Simulation summary

Within HSE06, BaSrAsBr (R3m) is found to have a theoretical minimum direct band gap of 2.00 eV and a theoretical E_gap with SO coupling of 1.85 eV. Within MGGAC, a (100) film of W5Mo4 (about 9 Å thick) is found to have an electron work function of 4.09 eV.